Compound  Symmetry  Functional  Result
Y6C2Bi3  I4/mmm  r2SCAN+rVV10  density of states at the Fermi level with spin-orbit coupling 0.31 per eV per atom
cubic Cl6 K4 Mn1  No. 229  r2SCAN with spin–orbit coupling  magneto-crystalline anisotropy energy density K$_{MCA}$ 0.0010 MJ/m³